Computed values

r²SCAN+rVV10 run on monolayer α-In2Se3 (octahedral In down)/Pt (110) interface finished: unrelaxed work of separation = 1.681 J/m², spacing = 2.118 Å, work function of the contact = 5.310 eV, change of vacuum level on adding the sheet = -1.279 eV
r²SCAN+rVV10 run on monolayer InSe on NbC(100) finished: unrelaxed work of separation = 0.512 J/m², spacing = 3.087 Å, work function of the contact = 3.656 eV, change of vacuum level on adding the sheet = 0.466 eV